Computed values

| formula | space group | theory | average linear thermal expansion coefficient at 300 K [ppm/K] | coefficient of thermal expansion at 300 K in the full quasiharmonic approximation [ppm/K] | mean Gruneisen coefficient γ(300 K) | thermal pressure coefficient γ$_{V}$ at 300 K [MPa/K] | ΔV$_{ZP}$/V$_{static}$ [% of volume] | volume V at T = 300 K [Å³ per atom] |
|---|---|---|---|---|---|---|---|---|
| tetragonal Ba$_{4}$In$_{2}$Te$_{2}$S$_{5}$ | P4/mbm, no. 127 | r2SCAN+rVV10 | 15.9 | 17.2 | 1.36 | 1.8 | 0.43 | 30.21 |